Calculated properties

At the PBE+D3(BJ) level, CuPt-ordered Ga0.5Al0.5As shows a unit cell volume (hexagonal axes) of 274.6 Å³ and a number of atoms in the cell of 12.
According to GGA-PBE, tetragonal Hf3Rh2IrBi3 (I-4m2) has a unit cell volume (18 atoms) of 400.5 Å³.
According to r²SCAN, tetragonal MgHf2Sn (P4/mmm) has a unit cell volume of 84.56 Å³ and a number of formula units Z of 1.
According to GGA-PBEsol, monoclinic SiGe (Cm) has a unit cell volume of 255.3 Å³, a number of formula units Z of 6 and a volume per atom of 21.28 Å³.
At the GGA-PBE level, trigonal ordered AlP0.5As0.5 (P3m1) shows a unit cell volume (8 atoms) of 177.3 Å³.
At the PBE+U level, rhombohedral Co2Cr3MnO8 (R-3m) shows a unit cell volume (hexagonal axes) of 457.8 Å³ and a number of atoms in the cell of 42.
According to PET-OMat-S (machine-learned potential), SnPbSeTe (C2) has a unit cell volume of 517.1 Å³ and a number of formula units Z of 4.
At the r²SCAN level, tetragonal Na2Mn2OS2 (I4/mmm) shows a unit cell volume (14 atoms) of 238.0 Å³ and a volume per atom of 17.00 Å³.
According to HSE, monoclinic Mg2La2Ag3AuGa2 (C2) has a unit cell volume (Z = 2) of 450.7 Å³ and a volume per atom of 22.54 Å³.
At the GGA-PBEsol level, cubic CoSe2 shows a unit cell volume (12 atoms) of 188.2 Å³.
According to r2SCAN+rVV10, hexagonal ZnTlAs (P63/mmc) has a unit cell volume of 147.5 Å³ and a number of formula units Z of 2.
According to LDA, tetragonal CrGeO4 (I41md) has a unit cell volume (Z = 4) of 217.9 Å³.
At the PET-MAD-S 1.6 (machine-learned potential) level, Th3P4-type Hf3N4 shows a unit cell volume (Z = 4) of 302.8 Å³.
At the GGA-PBEsol level, In3GaO (Pm-3m) shows a unit cell volume (Z = 1) of 106.1 Å³ and a volume per atom of 21.23 Å³.
According to PET-MAD-S 1.6 (machine-learned potential), K2Sn2Se5 (C2/c) has a unit cell volume of 1099 Å³, a number of formula units Z of 4 and a volume per atom of 30.54 Å³.
At the r2SCAN+rVV10 level, monoclinic LaHfO2(AsO4) (C2/c) shows a unit cell volume of 902.2 Å³ and a number of formula units Z of 8.
At the PET-OMAD-S (machine-learned potential) level, tetragonal LaAu2Ag2 (I4/mmm) shows a unit cell volume (10 atoms) of 214.2 Å³.
At the GAM level, Pt5In3 (Pbam) shows a unit cell volume (Z = 2) of 281.4 Å³.
According to r²SCAN, ZnHg2SeTe2 (C2) has a unit cell volume of 352.5 Å³ and a number of formula units Z of 2.
According to r2SCAN+rVV10, Ca3MgS4 (P4/mmm) has a unit cell volume of 173.0 Å³, a number of formula units Z of 1 and a volume per atom of 21.62 Å³.
According to r2SCAN+rVV10, monoclinic CuHgPCl (P21/c) has a unit cell volume (16 atoms) of 348.0 Å³.
According to SOGGA, cubic Sc3Zr (Pm-3m) has a unit cell volume of 91.50 Å³, a number of atoms in the cell of 4 and a volume per atom of 22.87 Å³.
At the rVV10 level, monoclinic ordered SnPtS2Te1.5Se0.5 (Cm) shows a unit cell volume of 610.6 Å³ and a number of atoms in the cell of 24.
At the GGA-PBEsol level, V4GaS8 (F-43m) shows a unit cell volume of 869.8 Å³, a number of formula units Z of 4 and a volume per atom of 16.73 Å³.